We ran r2SCAN on Fe1 Ni1 Si1 (P-62m) and found that its energy above hull is 35 meV/atom, its cohesive energy is 5.01 eV/atom, its states at Fermi level is 0.31 per eV per atom, its unenhanced Sommerfeld coefficient is 2.16 mJ/(mol K²) and its density is 6.84 g/cm³. We ran r²SCAN+rVV10 on SrInBi (Pnma) and found that its energy above hull is 15 meV/atom, its cohesive energy is 3.10 eV/atom, its states at Fermi level is 0.16 per eV per atom, its unenhanced Sommerfeld coefficient is 1.11 mJ/(mol K²), its density is 6.57 g/cm³ and its formation energy with spin-orbit coupling is -0.713 eV/atom. When Ba1 Ca2 Sb2 (P-3m1) is calculated with PET-OMAD-S (machine-learned potential), the entropy at 298.15 K is 217.80 J/(mol K). When NbNi2Ir (Cmcm) is calculated with r2SCAN, the energy above hull is 0.0 meV/atom, the cohesive energy is 6.15 eV/atom, the states at Fermi level is 0.37 per eV per atom, the unenhanced Sommerfeld coefficient is 3.48 mJ/(mol K²), the density is 12.81 g/cm³ and the formation energy with spin-orbit coupling is -0.434 eV/atom. We ran r²SCAN+rVV10 on La2Ni2I (P-6m2) and found that its energy above hull is 0.0 meV/atom, its cohesive energy is 4.71 eV/atom, its states at Fermi level is 0.87 per eV per atom, its unenhanced Sommerfeld coefficient is 10.25 mJ/(mol K²), its density is 6.77 g/cm³ and its formation energy with spin-orbit coupling is -0.765 eV/atom. When Se2 Sn1 Ti1 (P-6m2) is calculated with r2SCAN, the energy above hull is 87 meV/atom, the cohesive energy is 4.14 eV/atom, the states at Fermi level is 0.41 per eV per atom, the unenhanced Sommerfeld coefficient is 3.88 mJ/(mol K²), the density is 5.63 g/cm³ and the formation energy with spin-orbit coupling is -0.883 eV/atom. When Mg2TeS (R3m) is calculated with r²SCAN+rVV10, the vibrational entropy (50 K) is 16.8 J/(mol K), the vibrational entropy (100 K) is 44.0 J/(mol K), the vibrational entropy (200 K) is 92.0 J/(mol K), the vibrational entropy (298 K) is 126.8 J/(mol K), the vibrational entropy (600 K) is 193.2 J/(mol K) and the vibrational entropy (1000 K) is 243.2 J/(mol K). When Ir3 Mo1 (P6_3/mmc) is calculated with PBEsol+DMFT, the electronic heat capacity coefficient γ is 6.944 mJ/(mol K²). We ran r²SCAN+rVV10 on amorphous Zr41Si33Hf26 oxide (remark: a learned potential made the glass) and found that its vibrational entropy at 300 K is 2.13 k_B per atom and its zero-point energy is 79.7 meV/atom. When Al5 Cu1 Ru4 (P4/mmm) is calculated with r2SCAN, the energy above hull is 40 meV/atom, the cohesive energy is 5.37 eV/atom, the states at Fermi level is 0.60 per eV per atom, the unenhanced Sommerfeld coefficient is 14.0 mJ/(mol K²) and the density is 7.57 g/cm³. We ran PBEsol+DMFT on the (001) surface of NiBi2O6 (P42/mnm) (14.7 Å film) and found that its electronic heat capacity coefficient γ is 20.988 mJ/(mol K²). We ran r2SCAN on Ba1 Ga2 Ni1 (Cmcm) and found that its energy above hull is 16 meV/atom, its cohesive energy is 3.56 eV/atom, its states at Fermi level is 0.56 per eV per atom, its unenhanced Sommerfeld coefficient is 5.28 mJ/(mol K²) and its density is 6.35 g/cm³. When O6 Pt1 Sr3 (R-3) is calculated with r2SCAN, the isochoric heat capacity (50 K) is 42 J/(mol K), the isochoric heat capacity (100 K) is 100 J/(mol K), the isochoric heat capacity (200 K) is 173 J/(mol K), the isochoric heat capacity (298 K) is 207 J/(mol K), the isochoric heat capacity (600 K) is 237 J/(mol K) and the isochoric heat capacity (1000 K) is 245 J/(mol K). When Ag3 Pt2 Sc3 (P-62m) is calculated with r2SCAN, the energy above hull is 26 meV/atom, the cohesive energy is 4.75 eV/atom, the states at Fermi level is 0.77 per eV per atom, the unenhanced Sommerfeld coefficient is 14.48 mJ/(mol K²), the density is 9.34 g/cm³ and the formation energy with spin-orbit coupling is -0.736 eV/atom. We ran r²SCAN, harmonic, at constant volume on As1 S4 Y5 (I4/m) (element: Y) and found that its harmonic heat capacity at 298 K by r2SCAN is 231 J/(mol K). We ran PBEsol+DMFT on Ni5 Pr1 (P6/mmm) ((0001) biaxial strain, ε = +2.4%) and found that its electronic heat capacity coefficient γ is 38.268 mJ/(mol K²). In experiments on unstrained Ni5 Pr1 (hexagonal, P6/mmm), the Sommerfeld coefficient is 40.02 mJ/(mol K²). We ran PET-OMat, harmonic, at constant volume, on a structure that the potential relaxed and DFT didn't on RuV2O7 (C2/m) and found that its harmonic heat capacity at 298 K by a learned potential is 178 J/(mol K). We ran r2SCAN on Al1 Ga1 N2 (Pmn2_1) and found that its lowest optical phonon at the zone centre (negative if imaginary) is 155.8 cm⁻¹, its mean linear thermal expansion coefficient at 300 K is 3.204 10⁻⁶/K, its mean Grüneisen parameter at 300 K is 0.797, its heat capacity at constant pressure at 300 K is 64.96 J/(mol K) and its entropy at 298.15 K is 51.36 J/(mol K). When MgLa2NiIn (P4/mmm) (+4.5% shear strain between [110] and [001]) is calculated with PBEsol+DMFT, the electronic heat capacity coefficient γ is 10.335 mJ/(mol K²). We ran PBEsol+DMFT on Cu1 S2 Se1 Si1 (C2/m) and found that its electronic heat capacity coefficient γ is 8.735 mJ/(mol K²). We ran r2SCAN on Pt1 Rh2 S4 (Fd-3m) and found that its energy above hull is 86 meV/atom, its cohesive energy is 4.57 eV/atom, its states at Fermi level is 0.53 per eV per atom, its unenhanced Sommerfeld coefficient is 8.82 mJ/(mol K²), its density is 7.32 g/cm³ and its formation energy with spin-orbit coupling is -0.514 eV/atom. When CaIr2Si2 (I4/mmm) is calculated with r²SCAN, harmonic, the ratio of the lowest phonon gap's upper edge to its lower (1 if there is no gap) by r2SCAN is 1.6, the zero-point energy by r2SCAN is 43.8 meV per atom and the vibrational entropy at 298 K by r2SCAN is 133.5 J/(mol K). When C8 Ta1 Ti7 (Fm-3m) is calculated with r2SCAN, the vibrational entropy (50 K) is 5 J/(mol K), the vibrational entropy (100 K) is 30 J/(mol K), the vibrational entropy (200 K) is 118 J/(mol K), the vibrational entropy (298 K) is 213 J/(mol K), the vibrational entropy (600 K) is 438 J/(mol K) and the vibrational entropy (1000 K) is 630 J/(mol K). We ran r2SCAN on Si2 Sr3 Zn3 (Cmcm) and found that its energy above hull is 56 meV/atom, its cohesive energy is 2.78 eV/atom, its states at Fermi level is 0.44 per eV per atom, its unenhanced Sommerfeld coefficient is 8.32 mJ/(mol K²) and its density is 4.16 g/cm³.